First-principles data

At the r2SCAN, harmonic level, fluorite-type AuGa2 shows an ω_max (r2SCAN) of 182 cm^-1, a lowest cell-doubling phonon frequency (r2SCAN, negative if imaginary) of 28 cm^-1, an upper bound over lower bound of the lowest forbidden phonon frequency range (DFT-r2SCAN, 1 if there is none) of 1.08, a 1D u_rms(Au) at 0 K (r2SCAN) of 0.03708 Å, an average vibrational frequency of Au (r2SCAN) of 89 cm^-1 and an Au-sublattice mean force constant at the r2SCAN level of 120 N/m.